First-principles data

Zr3TaFe4 (P4/mmm) was studied in r2SCAN, where its relative change in magnetic moment per unit volumetric strain, (dM/M)/(dV/V) equals 2.31 and its inverse volume compressibility equals 152 GPa.